Computed values

We ran r2SCAN meta-GGA on pyrochlore Sc2Si2O7 and found that its Sc 3d electron count per atom (filled states) is 1.2, its scandium 3d band centre (filled states only, valence band top at zero) is -3.19 eV, its Si 3p electron count per atom (filled states) is 0.9, its silicon 3p band centre (filled states only, valence band top at zero) is -5.28 eV, its O 2p electron count per atom (filled states) is 5.1 and its oxygen 2p band centre (filled states only, valence band top at zero) is -3.04 eV. We ran r2SCAN meta-GGA on Ag2RhMg8 in C2/m and found that its Rh 4d electron count per atom (filled states) is 9.0, its occupied Rh 4d band center relative to the Fermi level is -2.11 eV, its Ag 4d electron count per atom (filled states) is 9.9 and its occupied Ag 4d band center relative to the Fermi level is -5.47 eV. When InAu6Ge2 in C2/m is calculated with r2SCAN meta-GGA, the Au 5d electron count per atom (filled states) is 9.6, the occupied Au 5d band center relative to the Fermi level is -4.72 eV, the In 5s electron count per atom (filled states) is 1.4, the occupied In 5s band center relative to the Fermi level is -5.59 eV, the In 5p electron count per atom (filled states) is 2.2 and the occupied In 5p band center relative to the Fermi level is -3.60 eV. We ran r2SCAN meta-GGA on Rb2Li2SnO4 in C2/m and found that its O 2p electron count per atom (filled states) is 5.2 and its oxygen 2p band centre (filled states only, valence band top at zero) is -1.38 eV. We ran r2SCAN+rVV10 on CuPt-ordered In2AsP and found that its In 5s electron count per atom (filled states) is 1.0, its indium 5s band centre (filled states only, valence band top at zero) is -6.02 eV, its In 5p electron count per atom (filled states) is 1.7, its As 4s electron count per atom (filled states) is 1.5, its arsenic 4s band centre (filled states only, valence band top at zero) is -10.58 eV and its As 4p electron count per atom (filled states) is 3.8. When Au3NiMg4 in P4/mmm is calculated with r2SCAN meta-GGA, the Ni 3d electron count per atom (filled states) is 9.1, the occupied Ni 3d band center relative to the Fermi level is -1.45 eV, the Au 5d electron count per atom (filled states) is 9.8 and the occupied Au 5d band center relative to the Fermi level is -5.12 eV. We ran r2SCAN+rVV10 on C20H26Cl6N6O4Pu in P-1 and found that its Pu 5f electron count per atom (filled states) is 5.0, its plutonium 5f band centre (filled states only, valence band top at zero) is -1.92 eV, its C 2p electron count per atom (filled states) is 2.6, its carbon 2p band centre (filled states only, valence band top at zero) is -5.91 eV, its O 2p electron count per atom (filled states) is 4.6 and its oxygen 2p band centre (filled states only, valence band top at zero) is -4.37 eV. When Fe4HfSi2 in Pnnm is calculated with r2SCAN meta-GGA, the Hf 5d electron count per atom (filled states) is 3.2, the occupied Hf 5d band center relative to the Fermi level is -3.00 eV, the Fe 3d electron count per atom (filled states) is 6.8, the occupied Fe 3d band center relative to the Fermi level is -2.77 eV, the Si 3p electron count per atom (filled states) is 3.2 and the occupied Si 3p band center relative to the Fermi level is -4.24 eV. We ran r2SCAN+rVV10 on PdN4H6O4 in P-1 and found that its Pd 4d electron count per atom (filled states) is 8.7, its palladium 4d band centre (filled states only, valence band top at zero) is -1.67 eV, its O 2p electron count per atom (filled states) is 4.4, its oxygen 2p band centre (filled states only, valence band top at zero) is -3.87 eV, its N 2p electron count per atom (filled states) is 3.4 and its nitrogen 2p band centre (filled states only, valence band top at zero) is -6.37 eV. When CsDyGeI6 in P312 is calculated with r2SCAN+rVV10, the I 5p electron count per atom (filled states) is 5.3 and the iodine 5p band centre (filled states only, valence band top at zero) is -1.49 eV. We ran r2SCAN meta-GGA on La2ZrCo9 in R-3m and found that its La 5d electron count per atom (filled states) is 2.7, its occupied La 5d band center relative to the Fermi level is -2.53 eV, its La 4f electron count per atom (filled states) is 0.3, its occupied La 4f band center relative to the Fermi level is -1.55 eV, its Zr 4d electron count per atom (filled states) is 3.0 and its occupied Zr 4d band center relative to the Fermi level is -2.64 eV. When Ag6AtCl5 in C2/m is calculated with r2SCAN meta-GGA, the Ag 4d electron count per atom (filled states) is 9.9, the silver 4d band centre (filled states only, valence band top at zero) is -2.57 eV, the At 6p electron count per atom (filled states) is 5.3, the astatine 6p band centre (filled states only, valence band top at zero) is -2.35 eV, the Cl 3p electron count per atom (filled states) is 5.6 and the chlorine 3p band centre (filled states only, valence band top at zero) is -3.51 eV. When WCrMg2O6 in P1 is calculated with r2SCAN+U, the Cr 3d electron count per atom (filled states) is 4.1, the chromium 3d band centre (filled states only, valence band top at zero) is -3.31 eV, the W 5d electron count per atom (filled states) is 3.2, the tungsten 5d band centre (filled states only, valence band top at zero) is -5.53 eV, the O 2p electron count per atom (filled states) is 5.1 and the oxygen 2p band centre (filled states only, valence band top at zero) is -4.59 eV. We ran r2SCAN meta-GGA on La4RhPd2 in Cm and found that its Pd 4d electron count per atom (filled states) is 9.2 and its occupied Pd 4d band center relative to the Fermi level is -3.53 eV. When AuCuMgSc in F-43m is calculated with r2SCAN meta-GGA, the Sc 3d electron count per atom (filled states) is 2.1, the occupied Sc 3d band center relative to the Fermi level is -2.12 eV, the Cu 3d electron count per atom (filled states) is 9.8, the occupied Cu 3d band center relative to the Fermi level is -3.02 eV, the Au 5d electron count per atom (filled states) is 9.6 and the occupied Au 5d band center relative to the Fermi level is -5.30 eV. We ran r2SCAN+rVV10 on MnCa2Te3 in Cmcm and found that its Mn 3d electron count per atom (filled states) is 5.5, its manganese 3d band centre (filled states only, valence band top at zero) is -2.86 eV, its Te 5s electron count per atom (filled states) is 1.9, its tellurium 5s band centre (filled states only, valence band top at zero) is -10.36 eV, its Te 5p electron count per atom (filled states) is 5.2 and its tellurium 5p band centre (filled states only, valence band top at zero) is -1.87 eV.